At the r²SCAN level, CInZr3 (Cmcm) shows a real permittivity ε′ at 633 nm of 4.8 and an imaginary part of the relative permittivity at 633 nm of 17. According to r²SCAN, ZnAl2SeS3 (P1) (at 300 K) has a 50% quantile of the κL-weighted phonon frequency distribution for a 100 nm grain size of 63 cm-1 and a 90% quantile of the κL-weighted phonon frequency distribution for a 100 nm grain size of 125 cm-1. According to r2SCAN+rVV10, a F-43m BeS(110)/P4_2/mnm TiO2(100) stack has an interface separation energy of 0.324 J m-2, a shortest interatomic distance across the interface of 1.59 angstrom and a potential step due to the interface dipole of 0.302 eV. At the r2SCAN+rVV10 level, NpS2Cl2 (C2/m) shows a second-order elastic constant C46 of -0.9 GPa. At the r2SCAN+rVV10 level, Ba2YSe3 (P-3m1) shows a 5p orbital population per Ba atom (occupied states) of 6.0, an EF-referenced center of mass of the occupied Ba 5p partial DOS of -14.36 eV, a 4d orbital population per Y atom (occupied states) of 2.0, a 4p orbital population per Se atom (occupied states) of 5.1 and an EF-referenced center of mass of the occupied Se 4p partial DOS of -4.01 eV. At the r2SCAN's bands with HSE06's correction to the gap (with spin-orbit coupling) level, InScTe3 (Cmc2_1) (temperature: 300, doping: 20) shows a calculated CBM − VBM energy difference with spin-orbit interaction (negative for overlap) of 0.90 eV. According to r²SCAN, SrSnS3 (Pnma) has a formation energy from the elements of -1.24 eV/atom. At the r²SCAN level, GeIrSr2 (Amm2) shows an imaginary part of the dielectric constant due to interband transitions at 0.5 eV of 20, an imaginary part of the dielectric constant due to interband transitions at 0.75 eV of 18, an imaginary part of the dielectric constant due to interband transitions at 1 eV of 14, an imaginary part of the dielectric constant due to interband transitions at 1.25 eV of 15, an imaginary part of the dielectric constant due to interband transitions at 1.5 eV of 16 and an imaginary part of the dielectric constant due to interband transitions at 2 eV of 16. At the r²SCAN level, GaOY3 (Cmcm) (remark: metallic, and in good metals electrons carry most of the heat) shows a B/G ratio of 1.50, a compressional wave velocity of 5.39 km s⁻¹, a shear sound velocity of 3.20 km s⁻¹, a mean sound speed of 3.55 km s⁻¹, a Debye temperature θD of 382 K and a minimum phonon thermal conductivity of 0.86 W/m·K. At the HSE06 level, Al4Mg2O18Si5 (P1) shows a calculated minimum vertical gap between the valence and conduction bands of 6.27 eV and a calculated band gap including spin-orbit coupling of 6.27 eV. At the r2SCAN0 level, Ga5InP4Sb2 (P3m1) shows a calculated bandgap of 1.08 eV. According to r²SCAN, LuN2OTa (Ima2) has a calculated bandgap of 1.40 eV. According to r2SCAN+U+rVV10, LuO4W (P2/c) has a formation energy from the elements of -2.97 eV/atom. According to r2SCAN+U, Ba2Cr2CuF14Zn (C2/c) has an energy above hull (E_hull) of 16 meV atom⁻¹ and a density of 4.95 g/cm^3. At the r2SCAN+rVV10 level, Sn-119 Moessbauer spectrometry of MgSbSn (P2_1/m) shows an isomer shift (IS) at the Sn site relative to CaSnO3 or SnO2 of 2.38 mm/s, a tin quadrupole splitting Δ of 0.18 mm/s, a zz component of the Sn electric-field-gradient tensor in its principal axis system of -2.05 ×10²¹ V/m² and a (Vxx − Vyy)/Vzz at the Sn site of 0.52. At the r²SCAN level, Na2O10Sm2Ti3 (I4/mmm) shows an electron density-of-states effective mass of 1.2 m_e, an effective density of states for electrons at room temperature of 3.1e+19 per cm³, an energy of the next conduction band above the lowest one of 0.16 eV, an effective hole mass of 3.0 m_e, a hole density-of-states effective mass of 4.8 m_e and a 300 K effective density of valence-band states NV of 2.7e+20 per cm³. At the r2SCAN with HSE06 band edges level, an Ag monovacancy in Ag2GeO3 (P2_12_12_1) (site 4a at 0.02 0.1 0.27) shows a no. of unpaired electrons for defect charge 0 of 1 and a no. of unpaired electrons for defect charge -1 of 0.00. According to DD-RSH-CAM, an O monovacancy in HgNa2O2 (I4/mmm) (remark: further charges may be stable) has an E(+/0) - E_VBM of 2.74 eV and an E_CBM - E(+/0) of 1.86 eV. At the HSEsol level, FSiSr (R-3m) shows a calculated bandgap of 0.84 eV. According to r2SCAN+U, LaO9Sr2V3 (C2/m) has a second-order elastic constant C11 of 340 GPa, a second-order elastic constant C12 of 115 GPa, a second-order elastic constant C13 of 119 GPa, a second-order elastic constant C22 of 325 GPa, a second-order elastic constant C23 of 104 GPa and a second-order elastic constant C33 of 329 GPa. According to r2SCAN shifted to the HSE06 gap, Al4CaS7 (Pmn2_1) has an E_onset (direct absorption, α = 1/μm) of 4.62 eV, a calculated absorption onset relative to the band gap of 0.27 eV, an E_onset (direct absorption, α = 10/μm) of 4.80 eV, an α_direct at λ = 589 nm of 0.00 per μm and a theoretical maximum power conversion efficiency of a 0.5 μm thick solar cell from direct absorption of 0.0 %. At the r2SCAN+rVV10 level, C2HfNb2Ta (P3m1) (on the lattice of TiTaNb2C2) shows a calculated bandgap of 0.00 eV. At the r2SCAN+rVV10 level, Ba2IrCuN (P4/mmm) shows an unsigned quadrupole coupling constant (QCC) of Cu of 4.52 MHz, a highest Cu NQR frequency of 2.26 MHz, a zz component of the N electric-field-gradient tensor in its principal axis system of -4.16 ×10²¹ V/m², a (Vxx − Vyy)/Vzz at the N site of 0.00, an unsigned quadrupole coupling constant (QCC) of N of 2.06 MHz and a highest N NQR frequency of 1.54 MHz. At the r2SCAN+rVV10 shifted to the HSE06 gap level, HfP6Sr3Th2 (C2/m) shows a zero-frequency electronic refractive index of 3.49, an optical permittivity ε_opt of 12.2, an index of refraction n for 589 nm light of 3.58, a long-wavelength Δn of 0.328, a birefringence at a wavelength of 589 nm of 0.568 and an E_onset (direct absorption, α = 1/μm) of 1.04 eV.